First-principles data

crystal  symmetry  functional  average Mg-site bond length (4 nearest neighbors) [Å]
ordered BaMg2Si1.5Ge0.5O7  Pm  DFT (r2SCAN)  1.960